With r2SCAN, we obtain for CsNa₃O₂ (C2/m) a volume of the unit cell of 457.2 Å³ and a number of atoms in the cell of 24.
With r²SCAN+rVV10, we obtain for K3LiAu2P2 (C2/m) a volume of the unit cell of 405.0 Å³, a number of atoms in the cell of 16 and a volume per atom of 25.31 Å³.
With SCAN, we obtain for Ag₂CuIn (P3m1) a volume of the unit cell (4 atoms) of 68.47 Å³ and a volume per atom of 17.12 Å³.
Calculations on Sb2Ga2Al3As7 (R3m) with LDA yield a volume of the unit cell (hexagonal axes) of 1045 Å³, a number of atoms in the cell of 42 and a volume per atom of 24.87 Å³.
With r²SCAN+rVV10, we obtain for K₂SiC₂₃N(PF₆)F₆ (P1) a volume of the unit cell (Z = 1) of 468.0 Å³ and a volume per atom of 11.70 Å³.
Calculations on CrNiB (Cmcm) with r2SCAN yield a volume of the unit cell of 112.1 Å³ and a number of atoms in the cell of 12.
Calculations on Cd₆Hg₂MgZnSe₁₀ (P1) with PBEsol yield a volume of the unit cell of 548.4 Å³ and a number of atoms in the cell of 20.
With PBEsol, we obtain for Sn₂Si (P3m1) a volume of the unit cell (6 atoms) of 184.6 Å³.
Calculations on Ga2Al4P3As3 (P-4m2) with r2SCAN yield a volume of the unit cell (12 atoms) of 259.3 Å³.
With r2SCAN, we obtain for NiBe₂ (P4/mmm) a volume of the unit cell (6 atoms) of 50.64 Å³.
With PET-OMAD-S (machine-learned potential), we obtain for InC (Fm-3m) a volume of the unit cell (8 atoms) of 108.8 Å³.
Calculations on Ag₂LiSbTe₄ (I-42m) with HSE06 yield a volume of the unit cell (Z = 2) of 535.7 Å³.
With TPSS, we obtain for CuPt-type InAlP₂ a volume of the unit cell (hexagonal axes) of 279.7 Å³ and a number of formula units Z of 3.
With r2SCAN, we obtain for CsPt2Se3 (R-3m) a volume of the unit cell (hexagonal axes) of 1040 Å³ and a number of formula units Z of 6.
With HSE06, we obtain for NaAuO2 (Cmcm) a volume of the unit cell (16 atoms) of 244.0 Å³.
Calculations on FrRbAg2Te2 (C2/m) with HSEsol yield a volume of the unit cell (Z = 2) of 424.7 Å³.
With HSE06, we obtain for Sr₄CaCd (P4/mmm) a volume of the unit cell of 281.2 Å³ and a number of formula units Z of 1.
With PBEsol, we obtain for TiMnPtIn (F-43m) (remark: doubtful) a volume of the unit cell of 248.8 Å³ and a number of formula units Z of 4.
With PBE, we obtain for zinc blende SnGe a volume of the unit cell of 239.0 Å³ and a number of formula units Z of 4.
Calculations on Cs8Cu16IrV7Se32 (P1) with r²SCAN+rVV10 yield a volume of the unit cell (64 atoms) of 1660 Å³.
With MACE-MPA-0 (machine-learned potential), we obtain for Ga₂BiSbO₈ (Immm) a volume of the unit cell of 283.1 Å³ and a number of atoms in the cell of 24.
Calculations on Y₂Pd₂Cu₃ (C2/m) with r2SCAN yield a volume of the unit cell of 245.8 Å³ and a number of atoms in the cell of 14.
With PBEsol, we obtain for Ga₃SbBi₂ (P3m1) a volume of the unit cell of 183.5 Å³, a number of formula units Z of 1 and a volume per atom of 30.59 Å³.
Calculations on CdZnSe2 (I-42d) with r²SCAN+rVV10 yield a volume of the unit cell (16 atoms) of 403.4 Å³ and a volume per atom of 25.21 Å³.